Calculated properties

When Hf3Fe4P4 (Immm) is calculated with r²SCAN, the cell volume V is 304.7 Å³ and the number of formula units Z is 2. We ran PBEsol on BaCdPH (P63mc) and found that its cell volume V is 177.8 Å³ and its number of atoms in the cell is 8. We ran r²SCAN on CaAgLaGa (F-43m) and found that its cell volume V is 417.7 Å³ and its number of atoms in the cell is 16. We ran optB88-vdW on Ca2ZnTe2S (Immm) and found that its cell volume V is 325.9 Å³, its number of atoms in the cell is 12 and its volume per atom is 27.15 Å³. When Sr3SiO (Imma) is calculated with LDA, the cell volume V (Z = 4) is 478.5 Å³. We ran MACE-MPA-0 (machine-learned potential) on La2SbSe (C2/m) and found that its cell volume V (8 atoms) is 254.6 Å³. When InGa3As4 (Cm) is calculated with PBE, the cell volume V is 403.5 Å³ and the number of atoms in the cell is 16. We ran r²SCAN on InGa3P3As (R3m) and found that its cell volume V (hexagonal axes) is 532.4 Å³ and its number of formula units Z is 3. We ran PBEsol on Al (Fm-3m) and found that its cell volume V is 64.77 Å³ and its number of atoms in the cell is 4. We ran RPBE on Be3Zn3Se3Te2S (P31m) and found that its cell volume V (12 atoms) is 269.8 Å³. We ran LDA on Y2AlInBr8 (P-1) and found that its cell volume V (12 atoms) is 375.5 Å³ and its volume per atom is 31.29 Å³. We ran r²SCAN on LuMoGe (Pnma) and found that its cell volume V is 223.6 Å³ and its number of formula units Z is 4. When LaRuGeSi2 (Fmm2) is calculated with PET-OMat-S (machine-learned potential), the cell volume V (Z = 4) is 379.7 Å³ and the volume per atom is 18.99 Å³. We ran PBE on HfVN2 (P4/mmm) (remark: not the ground state) and found that its cell volume V (Z = 1) is 42.16 Å³. When V3CB2 (Amm2) is calculated with r²SCAN, the cell volume V is 234.0 Å³ and the number of formula units Z is 4. When Ru3Al2B2 (Cmmm) is calculated with r²SCAN, the cell volume V is 155.7 Å³ and the number of atoms in the cell is 14. We ran PBEsol on MgSc2S4 (C2/m) and found that its cell volume V (Z = 4) is 519.1 Å³. When LiCo5F12 (Cmmm) is calculated with r²SCAN+U, the cell volume V is 405.7 Å³ and the number of atoms in the cell is 36. We ran PET-OMat-S (machine-learned potential) on Cs2KAsI6 (Fm-3m) and found that its cell volume V is 1983 Å³ and its number of atoms in the cell is 40. We ran r²SCAN on Na2NiSe2 (Cmc21) and found that its cell volume V (Z = 4) is 424.0 Å³. When BaSrGa6In2 (P4mm) is calculated with PBEsol, the cell volume V is 233.6 Å³ and the number of formula units Z is 1. When SrZnGa (Imm2) is calculated with r²SCAN, the cell volume V (12 atoms) is 282.1 Å³. When NiAuAgIn (I-4m2) is calculated with HSE06, the cell volume V is 131.5 Å³, the number of atoms in the cell is 8 and the volume per atom is 16.44 Å³. When inverse spinel MgIn2S4 (Imma) is calculated with r²SCAN, the cell volume V (Z = 4) is 623.0 Å³. We ran PBE on ZrFeGe2 (Immm) and found that its cell volume V is 752.6 Å³ and its number of formula units Z is 12. When Ca4SrTe5 (R-3m) is calculated with PET-MAD-S 1.6 (machine-learned potential), the cell volume V (hexagonal axes, 30 atoms) is 1005 Å³ and the volume per atom is 33.51 Å³. We ran PET-OMAD-S (machine-learned potential) on Pb2SnTiO6 (P4mm) and found that its cell volume V (Z = 1) is 131.4 Å³. When Cs2AcLaTeS3 (Pm) is calculated with SCAN+rVV10, the cell volume V is 288.2 Å³, the number of formula units Z is 1 and the volume per atom is 36.02 Å³. When ZrTi6PtSi8 (Pm) is calculated with PET-OMAD-S (machine-learned potential), the cell volume V (16 atoms) is 237.6 Å³. We ran vdW-DF2 on Sr3Zn (P4/mmm) and found that its cell volume V (4 atoms) is 171.5 Å³. We ran HSE06 on KRuF6 (P312) and found that its cell volume V (Z = 1) is 156.3 Å³ and its volume per atom is 19.54 Å³. When IrGa (P213) is calculated with r²SCAN, the cell volume V is 114.8 Å³ and the number of atoms in the cell is 8.